Computed values

At the LAK level, diamond-cubic Ge (space group Fd-3m) shows a unit-cell volume of 194.4 Å³ and a number of atoms in the cell of 8.

According to DFT (PBEsol), Al2TiSrBa2O9 (space group P-3m1, No. 164) has a cell volume V of 176.7 Å³, a number of atoms in the cell of 15 and a volume per atom of 11.78 Å³.

According to r2SCAN meta-GGA, Sn4Cu9Sr (space group I4/mcm, No. 140) has a unit-cell volume of 921.2 Å³, a number of atoms in the cell of 56 and a volume per atom of 16.45 Å³.

According to r2SCAN meta-GGA, RuThSi (space group P4/nmm, No. 129) has a unit-cell volume of 123.4 Å³ and a number of formula units Z of 2.

According to HSE06 hybrid DFT, NiBa3O4 (space group R-3, No. 148) has a cell volume V (hexagonal axes, Z = 6) of 885.6 Å³.

According to DFT (PBEsol), InScAl3Sb5 (space group Imm2) has a volume of the conventional unit cell (Z = 2) of 626.6 Å³.

According to r2SCAN meta-GGA, Ge2SeTe (space group R-3m) has a unit cell volume (hexagonal axes) of 583.9 Å³ and a number of formula units Z of 6.

At the r2SCAN+U+rVV10 level, VO (space group Amm2) shows a cell volume of 398.0 Å³ and a number of atoms in the cell of 40.